First-principles data

[SOGGA11] triclinic Ba2SrGa3 in P-1, no. 2: E_f = -0.52 eV atom⁻¹
[r2SCAN] La2Ru3Si in R-3m: average interband contribution to Im(ε) in the 800–2500 nm range = 50
[r2SCAN] Ti6CuGa2 in P-62m: per-atom electron population of the occupied Ga(4p) states = 2.7, centroid of the occupied Ga 4p PDOS (EF = 0) = -2.31 eV
[r2SCAN] orthorhombic LaPtAu in Imm2, no. 44: interband part of Im ε(ω) at a photon energy of 3 eV = 16, interband part of Im ε(ω) at a photon energy of 5 eV = 8.1
[HSE06] hexagonal LiSiB in P-6m2, no. 187: calculated minimum direct band gap = 1.44 eV
[r2SCAN] orthorhombic CaNiSn in Pnma, no. 62: N(EF) with SOC = 0.55 per eV per atom
[r2SCAN] Mg2Ta2O7 in P-1, at 300 K: phonon frequency below which 50% of the heat is carried = 59 cm⁻¹, phonon frequency below which 90% of the heat is carried = 313 cm⁻¹
[PBEsol] tetragonal Mo2Al in I4/mcm, no. 140: elastic constant C33 = 355.2 GPa, elastic constant C44 = 116.5 GPa, unscreened plasma energy averaged over polarisation directions = 3.896 eV, ħω_p,ab = 3.109 eV, unscreened plasma frequency along c = 5.119 eV, (ρλ)_avg over directions = 11.77 10⁻¹⁶ Ω m²
[r2SCAN+rVV10] tetragonal Ga2Te5(121) covered by orthorhombic perovskite SrNbO3(010) (remark: this method failed a lab check: work of separation): work per unit area to separate the interface into two free surfaces = 1.17 J m-2
[r2SCAN+rVV10] hexagonal PbS in P6_3mc, no. 186, at 300 K: cubic anharmonic force as a percentage of the harmonic force at classical thermal displacements = 24, percentage of the inverse lifetime of heat-carrying phonons due to four-phonon collisions = 15, tunnelling contribution as a percentage of thermal conductivity = 14
[r2SCAN] tetragonal EuNi2As2 in I4/mmm, no. 139: volume per atom = 16.8 A^3/atom
[r2SCAN + SOC] trigonal Na3RhCl6 in P-31c, no. 163, p-type transport (remark: The holes are so heavy that they may hop rather than move in bands, which the calculation assumes): thermopower at 600 K for a doping level of 1e+18 cm⁻³ = 803 uV/K, thermopower at 600 K for a doping level of 1e+19 cm⁻³ = 605 uV/K, thermopower at 600 K for a doping level of 1e+20 cm⁻³ = 406 uV/K, thermopower at 600 K for a doping level of 1e+21 cm⁻³ = 204 uV/K
[r2SCAN+rVV10] MoTeSe on MoTeS: interlayer binding energy = 17.8 meV/Å^2, van der Waals gap = 3.39 Å, interfacial dipole step ΔV = -0.0890 eV
[r2SCAN] orthorhombic SrNiH3(100) slab in Cmcm, no. 63: γ_surf = 0.70 J m-2
[r2SCAN + SOC] monoclinic ThCN in C2/m, no. 12: intrinsic Seebeck coefficient at 900 K with DOS scattering = 474 uV/K
[Boltzmann equation in r2SCAN+U] rhombohedral MgNiO2 in R-3m, no. 166, temperature: 300, grain: 20 (remark: without scattering by spins): κl,avg (300 K, phonon BTE, r2SCAN+U) = 25.83 W/m·K, lattice thermal conductivity along the least conductive direction at 300 K (BTE, r2SCAN+U) = 22.72 W/m·K, κ_lat anisotropy ratio (max/min) at 300 K from BTE calculations using r2SCAN with a Hubbard U correction = 1.21, average lattice thermal conductivity at 300 K for a grain size of 20 nm (r2SCAN+U) = 9.7 W/m·K